Computed values

Within r2SCAN+rVV10, Ba2AgGa (space group R3m) is found to have a hydrostatic bulk modulus of 11.4 GPa. Y<sub>6</sub>PtTe<sub>3</sub>Se<sub>2</sub> (space group C2/m) was studied in r2SCAN+rVV10, where its hydrostatic bulk modulus equals 67.6 GPa.